Laboratory data

- Zr (hcp, P63/mmc, 2 atoms per cell, 298 K): cell volume (measured) 45.97 Å³, or 22.99 Å³ per atom